Computed values

Crystal, Space group, Functional, Remark, Total magnetic moment per formula unit [μB]
trigonal SnVSe2Te2, "P3m1, no. 156", LAK, another spin order may be lower, 1.02
AgCd4P3, P4/mmm, DFT-r2SCAN, -, 0.00